In₂AlGa₃N₆ in P1
functional: SevenNet-0 (machine-learned potential)
unit cell volume (Z = 1): 153.4 Å³
volume per atom: 12.78 Å³